[strained cells' levels (r²SCAN, without spin-orbit coupling)] monoclinic Ba₃In₂P₄ (space group C2/c): hole deformation potential = 1.9 eV
[strained cells' levels (r²SCAN, without spin-orbit coupling)] monoclinic Cu₂ZnSiTeS₃ (space group Cm): hole deformation potential = 1.9 eV